{"formula": "TiTaNbRu3", "sg": "P4mm", "case": "(110) surface, 8.6 Å film", "xc": "vdW-DF2", "remark": "doubtful", "average DOS within approximately ±0.2 eV of the Fermi level [states/eV per atom]": 0.912}
{"formula": "AuSi₂Ti", "sg": "P4/mmm, tetragonal", "case": "using the TiAuAl₂ cell parameters", "xc": "DFT-HSE06", "average DOS within approximately ±0.2 eV of the Fermi level [states/eV per atom]": 0.399, "average Fermi velocity [10⁵ m/s]": 5.865}
{"formula": "AuRh₂Y₄", "case": "film with its surfaces parallel to the (101̄1) planes, film thickness ~12 Å, plane indexed on the ordered lattice, Lu replacing the outermost Y atoms", "xc": "DFT-PBEsol", "average DOS within approximately ±0.2 eV of the Fermi level [states/eV per atom]": 0.751}
{"formula": "AgIn₄", "sg": "R3̄m, rhombohedral", "xc": "DFT-HSE06", "average DOS within approximately ±0.2 eV of the Fermi level [states/eV per atom]": 0.374}
{"formula": "Al₂Ga₂N₃P", "sg": "P3m1, trigonal", "xc": "DFT-HSE06", "average DOS within approximately ±0.2 eV of the Fermi level [states/eV per atom]": 0.035}
{"formula": "Ba₂IrNZn", "sg": "P4/mmm, tetragonal", "case": "-1% uniaxial strain parallel to [110]", "xc": "rev-vdW-DF2", "average DOS within approximately ±0.2 eV of the Fermi level [states/eV per atom]": 0.481, "strain-induced change in total energy [meV atom⁻¹]": 0.243, "longitudinal stress in uniaxial tension (+) or compression (−) [GPa]": -0.296}
{"formula": "CoPd₂Sc", "sg": "P4/mmm, tetragonal", "xc": "PBEsol+SOC", "average DOS within approximately ±0.2 eV of the Fermi level [states/eV per atom]": 1.023, "largest local magnetic moment (spin contribution) [Bohr magnetons]": 1.516, "magnitude of the largest atomic orbital magnetic moment [Bohr magnetons]": 0.132}
{"formula": "In₅N₄P", "sg": "R3m, rhombohedral", "xc": "DFT-HSE06", "average DOS within approximately ±0.2 eV of the Fermi level [states/eV per atom]": 0.058}